Calculated properties

According to DFT-r2SCAN, CaGa2S4 (Cccm, no. 66) has a Cv (T = 50 K) of 39.9 J/(mol K), a Cv (T = 100 K) of 90.3 J/(mol K), a Cv (T = 200 K) of 140.0 J/(mol K), a Cv (T = 298 K) of 156.8 J/(mol K), a Cv (T = 600 K) of 170.1 J/(mol K) and a Cv (T = 1000 K) of 172.9 J/(mol K).

According to DFT-r2SCAN, ZnIn2 (Fm-3m, no. 225) has a distance to the convex hull of 0.0 meV per atom, a cohesive energy of 2.10 eV/atom, a total density of states (TDOS) at E_F of 0.35 per eV per atom, a bare electronic specific heat coefficient γ of 2.46 mJ/(mol K²) and a calculated density of 7.00 g/cc.

According to PBEsol+DMFT, WMo2O6 (C222, no. 21) has a Sommerfeld coefficient of 23.598 mJ/(mol K²).

According to DFT-r2SCAN, Nb3AuC (Cmcm, no. 63) has a distance to the convex hull of 33 meV per atom, a cohesive energy of 6.46 eV/atom, a total density of states (TDOS) at E_F of 0.69 per eV per atom, a bare electronic specific heat coefficient γ of 8.15 mJ/(mol K²), a calculated density of 10.38 g/cc and a formation energy with SOC of -0.417 eV/atom.

At the DFT-r2SCAN level, Nb2Mo2C3 (C2/m, no. 12) shows a distance to the convex hull of 40 meV per atom, a cohesive energy of 7.10 eV/atom, a total density of states (TDOS) at E_F of 0.47 per eV per atom, a bare electronic specific heat coefficient γ of 7.77 mJ/(mol K²) and a calculated density of 8.10 g/cc.

At the r²SCAN+rVV10 level, Al2O3-HfO2 glass (33.3 mol% Al2O3, balance HfO2) (remark: a learned potential made the glass) shows a phonon contribution to the entropy at 300 K of 2.03 k_B per atom and a zero-point energy of 78.4 meV per atom.

According to r²SCAN, harmonic, at constant volume, ZrNbC2 (P4/nmm) has an isochoric heat capacity at 298 K from r2SCAN harmonic lattice dynamics of 75.2 J/(mol K).

At the DFT-PBEsol level, ScPtSn (F-43m) shows a lowest optical phonon frequency at Γ (imaginary shown as negative) of 139.8 1/cm, an isotropically averaged linear thermal expansion coefficient (TEC) at 300 K of 9.115 ×10⁻⁶ K⁻¹, a mode-averaged Grüneisen parameter at T = 300 K of 1.714, an isobaric heat capacity at 300 K of 74.37 J/(mol K) and a S_298.15 of 112.50 J/(mol K).

According to DFT-r2SCAN, Ba2Rh2Ir3B4 (Fmmm) has a distance to the convex hull of 0.0 meV per atom, a cohesive energy of 6.12 eV/atom, a total density of states (TDOS) at E_F of 0.33 per eV per atom, a bare electronic specific heat coefficient γ of 8.5 mJ/(mol K²), a calculated density of 11.03 g/cc and a formation energy with SOC of -0.553 eV/atom.

According to DFT-r2SCAN, TiNb3Ga4 (Pmn21) has a distance to the convex hull of 110 meV per atom, a cohesive energy of 4.77 eV/atom, a total density of states (TDOS) at E_F of 0.40 per eV per atom, a bare electronic specific heat coefficient γ of 7.52 mJ/(mol K²) and a calculated density of 7.77 g/cc.

At the PBEsol+DMFT level, Ti5MoFe6 (Immm) shows a Sommerfeld coefficient of 38.46 mJ/(mol K²).

According to PBEsol+DMFT, YNiZnSi2 (I-4m2, no. 119) has a Sommerfeld coefficient of 2.770 mJ/(mol K²).

According to DFT-r2SCAN, MgNb2O6 (P21/c) has a vibrational entropy at 50 K of 7.2 J/(mol K), a vibrational entropy at 100 K of 30.6 J/(mol K), a vibrational entropy at 200 K of 93.6 J/(mol K), a vibrational entropy at 298 K of 151.2 J/(mol K), a vibrational entropy at 600 K of 283.5 J/(mol K) and a vibrational entropy at 1000 K of 391.5 J/(mol K).

At the r²SCAN+rVV10 level, ZnBeTe2 (Cm) shows a Cv (T = 50 K) of 32.8 J/(mol K), a Cv (T = 100 K) of 58.8 J/(mol K), a Cv (T = 200 K) of 81.2 J/(mol K), a Cv (T = 298 K) of 89.6 J/(mol K), a Cv (T = 600 K) of 96.8 J/(mol K) and a Cv (T = 1000 K) of 98.8 J/(mol K).

According to DFT-r2SCAN, Ta4AlSiC2 (P-6m2) has a distance to the convex hull of 65 meV per atom, a cohesive energy of 7.48 eV/atom, a total density of states (TDOS) at E_F of 0.28 per eV per atom, a bare electronic specific heat coefficient γ of 5.28 mJ/(mol K²), a calculated density of 11.92 g/cc and a formation energy with SOC of -0.570 eV/atom.

At the DFT-r2SCAN level, Sc3Ru2Cu (Cmmm, no. 65) shows a distance to the convex hull of 3 meV per atom, a cohesive energy of 5.29 eV/atom, a total density of states (TDOS) at E_F of 0.41 per eV per atom, a bare electronic specific heat coefficient γ of 5.76 mJ/(mol K²) and a calculated density of 6.74 g/cc.

According to DFT-r2SCAN, non-crystalline Zr59Ta34Ni7 (remark: a learned potential made the glass) has a total density of states (TDOS) at E_F of 1.1 per eV per atom and a Sommerfeld parameter γ without mass enhancement of 3.0 ×10⁻⁴ k_B/K per atom.

According to DFT-r2SCAN, Zr4GaC3 (P63/mmc) has a distance to the convex hull of 0.0 meV per atom, a cohesive energy of 7.00 eV/atom, a total density of states (TDOS) at E_F of 0.18 per eV per atom, a bare electronic specific heat coefficient γ of 3.36 mJ/(mol K²) and a calculated density of 6.48 g/cc.

At the DFT-r2SCAN level, BaPdSnSi2 (I4mm, no. 107) shows a distance to the convex hull of 94 meV per atom, a cohesive energy of 4.25 eV/atom, a total density of states (TDOS) at E_F of 0.34 per eV per atom, a bare electronic specific heat coefficient γ of 4.00 mJ/(mol K²), a calculated density of 6.17 g/cc and a formation energy with SOC of -0.500 eV/atom.

According to DFT-r2SCAN, KGdMo2O8 (P-1, no. 2) has a Cv (T = 50 K) of 52 J/(mol K), a Cv (T = 100 K) of 118 J/(mol K), a Cv (T = 200 K) of 191 J/(mol K), a Cv (T = 298 K) of 228 J/(mol K), a Cv (T = 600 K) of 274 J/(mol K) and a Cv (T = 1000 K) of 289 J/(mol K).

According to DFT-r2SCAN, Ca5GeSi2 (I4/mcm) has a distance to the convex hull of 0.0 meV per atom, a cohesive energy of 3.59 eV/atom, a total density of states (TDOS) at E_F of 0.23 per eV per atom, a bare electronic specific heat coefficient γ of 4.32 mJ/(mol K²) and a calculated density of 2.52 g/cc.

At the DFT-r2SCAN level, Ca2MgPtO6 (P2_1/c, no. 14) shows a Cv (T = 50 K) of 24 J/(mol K), a Cv (T = 100 K) of 77 J/(mol K), a Cv (T = 200 K) of 157 J/(mol K), a Cv (T = 298 K) of 196 J/(mol K), a Cv (T = 600 K) of 233 J/(mol K) and a Cv (T = 1000 K) of 243 J/(mol K).

At the a learned potential, quasi-harmonic to first order, at constant pressure, without any electrons' part, on a structure that the potential relaxed and DFT didn't level, Sr2HfS4 (Pbam, no. 55) shows a heat capacity at constant pressure at 300 K by a learned potential of 164.5 J/(mol K).

According to DFT-r2SCAN, SrMg6In6 (Immm, no. 71) has a distance to the convex hull of 23 meV per atom, a cohesive energy of 2.26 eV/atom, a total density of states (TDOS) at E_F of 0.30 per eV per atom, a bare electronic specific heat coefficient γ of 9.2 mJ/(mol K²) and a calculated density of 4.80 g/cc.